Computed values

SrMn(SeO4)2 (R-3, rhombohedral) by r2SCAN+U → ab-plane hole mass 4.8 mₑ, effective hole mass along the crystallographic c axis 24 mₑ
Bi4O4Se3 (Amm2, orthorhombic) by r2SCAN → b-axis hole mass m_h,b 0.26 mₑ, hole effective mass along a 0.58 mₑ
LiScTeS4 (Imma, orthorhombic) by r2SCAN → effective hole mass along the crystallographic c axis 0.25 mₑ, hole effective mass along a 0.68 mₑ, b-axis hole mass m_h,b 1.0 mₑ
monoclinic Ga2S3 (Cc, monoclinic) by r2SCAN → hole effective mass m_h* at 10° from [001] 0.61 mₑ, effective hole mass along a direction tilted 10° from the normal to the b–c plane 3.4 mₑ, b-axis hole mass m_h,b 8.0 mₑ
C10H15Br2Cl3O (P21) by r2SCAN+rVV10 → hole effective mass along a 12 mₑ, b-axis hole mass m_h,b 34 mₑ
YScTeO6 (P-31c, trigonal) by r2SCAN → ab-plane hole mass 6.5 mₑ, effective hole mass along the crystallographic c axis 4.8 mₑ
KF2 (C2, monoclinic) by r2SCAN → b-axis hole mass m_h,b 5.8 mₑ
CsLi2TeCl (I4mm, tetragonal) by r2SCAN+rVV10 → ab-plane hole mass 0.83 mₑ, effective hole mass along the crystallographic c axis 43 mₑ
C17H18OS2 (Iba2, orthorhombic) by r2SCAN+rVV10 → effective hole mass along the crystallographic c axis 3.4 mₑ, hole effective mass along a 18 mₑ, b-axis hole mass m_h,b 38 mₑ
Na2BiInSe4 (P2/m) by r2SCAN+rVV10 → b-axis hole mass m_h,b 0.47 mₑ, effective hole mass along a direction tilted 5° from the normal to the b–c plane 0.72 mₑ, hole effective mass m_h* at 5° from [001] 3.3 mₑ
KLiMgS2 (I-4m2, tetragonal) by r2SCAN → ab-plane hole mass 1.8 mₑ, effective hole mass along the crystallographic c axis 0.88 mₑ
K2PuBr2Cl4 (C2/m) by r2SCAN+rVV10 → hole effective mass along a 2.0 mₑ, b-axis hole mass m_h,b 8.0 mₑ, hole effective mass perpendicular to the ab plane 41 mₑ
RbIrTe2 (R-3m, rhombohedral) by r2SCAN+rVV10 → ab-plane hole mass 0.82 mₑ, effective hole mass along the crystallographic c axis 2.5 mₑ
K3Cr(PO4)2 (C2/m, monoclinic) by r2SCAN+U → hole effective mass along a 2.8 mₑ, b-axis hole mass m_h,b 6.3 mₑ
Mn6O11F (Cm, monoclinic) by r2SCAN+U → hole effective mass m_h* at 6° from [001] 0.66 mₑ, effective hole mass along a direction tilted 6° from the normal to the b–c plane 1.8 mₑ, b-axis hole mass m_h,b 3.2 mₑ
C5H8N2O2 (Pnma) by r2SCAN+rVV10 → b-axis hole mass m_h,b 1.8 mₑ, hole effective mass along a 3.5 mₑ, effective hole mass along the crystallographic c axis 36 mₑ